Simulation summary

Task: estimate the PBEsol result for GaN2Sc (No. 8).
Answer: cell volume V 197.4 Å³, number of formula units Z 4 and volume per atom 12.34 Å³

Task: estimate the PET-MAD-S 1.6 (machine-learned potential) result for InN4Y3 (No. 221).
Answer: unit-cell volume (Z = 1) 114.0 Å³